First-principles data

| formula | symmetry | case | functional | result |
|---|---|---|---|---|
| orthorhombic CrEuH5 | Pnma | - | r²SCAN | ⟨q_Bader⟩(Eu) 1.56 e; ⟨q_Bader⟩(Cr) 1.18 e; ⟨q_Bader⟩(H) -0.55 e |
| CsCl-type CoSi | - | [111] axis strained uniaxially by -1% | PBEsol+DMFT | largest paramagnetic-state d-shell local moment at long times 0.252 μ_B; largest unscreened (instantaneous) d-shell local moment 1.310 μ_B; quasiparticle mass enhancement factor m*/m_b 1.428 |